| formula | symmetry | functional | volume of the conventional unit cell (hexagonal axes) [Å³] | number of atoms in the cell | volume per atom [Å³] |
|---|---|---|---|---|---|
| K₂TlSbI₆ | R3 | r²SCAN | 1415 | 30 | 47.18 |